Within r2SCAN+rVV10, a nanosheet of TiAsCl (space group P3m1, trigonal) (3-layer-thick film) is found to have an energy of cleavage of 0.32 J m⁻². A nanosheet of BiSbTe₃ (space group Cm, monoclinic) (layer number N = 1) was studied in PBE+D3(BJ), where its energy of cleavage equals 0.45 J m⁻².